monoclinic sodium antimony disulfide, initialized in the P-1 phase by SevenNet-0 (machine-learned potential) => energy relative to the C2/m structure -15.00 meV/atom